First-principles data

We ran r2SCAN on CsAuTe (Cmcm) and found that its net moment per formula unit is 0.00 μB.
When Zr2V6SiGe3 (C2) is calculated with r2SCAN (remark: another spin order may be lower), the net moment per formula unit is 1.91 μB.
We ran r2SCAN on gadolinium oxyorthosilicate (Gd2SiO5) (C2/c) and found that its net moment per formula unit is 0.00 μB.
We ran r2SCAN on Cu2B2TeS3 (C2) and found that its net moment per formula unit is 0.00 μB.
When SbCl4F (I-4) is calculated with r2SCAN+rVV10, the net moment per formula unit is 0.00 μB.
When Zr4N5 (Cmcm) is calculated with r2SCAN, the net moment per formula unit is 0.00 μB.
When BaSCl (Immm) is calculated with r2SCAN+rVV10, the net moment per formula unit is 0.00 μB.
When EuP2O4I (P4/mmm) is calculated with r2SCAN (remark: another spin order may be lower), the net moment per formula unit is 6.26 μB.
When Nb3Ir (Pm-3n) is calculated with revPBE+D3, the net moment per formula unit is 0.00 μB.
We ran HSE06 on LiBaPb2MgF9 (I4mm) and found that its net moment per formula unit is 0.00 μB.
We ran r2SCAN+rVV10 on TlCdIBr2 (I4/mcm) and found that its net moment per formula unit is 0.00 μB.
When Ni2CoSe4 (Imma) is calculated with r2SCAN, the net moment per formula unit is 0.00 μB.
We ran r2SCAN+rVV10 on CsLaIn4I8 (I-4) and found that its net moment per formula unit is 0.00 μB.
When MgCu2ZnO4 (Pmm2) is calculated with LDA (VWN), the net moment per formula unit is 0.00 μB.
When Ta2V3Cr (R-3m) is calculated with r2SCAN, the net moment per formula unit is 0.00 μB.
We ran r2SCAN on Pd3Tl2BiS (R3m) and found that its net moment per formula unit is 0.00 μB.